Computed values

Crystal  Space group  Functional  Result
Ba2Zn4Sn3Ge  P-4m2  DFT-r2SCAN  distance to the convex hull 18 meV per atom; cohesive energy (E_coh) 2.81 eV atom⁻¹; electronic density of states at the Fermi level N(EF) 0.28 per eV per atom; bare electronic specific heat coefficient γ 6.5 mJ/(mol K²); density 6.50 g/cm^3; DFT+SOC formation energy -0.444 eV atom⁻¹
LaRuPF  P4/nmm  DFT-r2SCAN  distance to the convex hull 0.0 meV per atom; cohesive energy (E_coh) 5.94 eV atom⁻¹; electronic density of states at the Fermi level N(EF) 0.54 per eV per atom; bare electronic specific heat coefficient γ 5.04 mJ/(mol K²); density 7.04 g/cm^3
MnPd5Si  P4/mmm  DFT-r2SCAN  distance to the convex hull 3 meV per atom; cohesive energy (E_coh) 4.60 eV atom⁻¹; electronic density of states at the Fermi level N(EF) 0.25 per eV per atom; bare electronic specific heat coefficient γ 4.13 mJ/(mol K²); density 9.71 g/cm^3
Zr2Cu2GeSiP2  P-4m2  DFT-r2SCAN  distance to the convex hull 35 meV per atom; cohesive energy (E_coh) 5.08 eV atom⁻¹; electronic density of states at the Fermi level N(EF) 0.13 per eV per atom; bare electronic specific heat coefficient γ 2.40 mJ/(mol K²); density 6.34 g/cm^3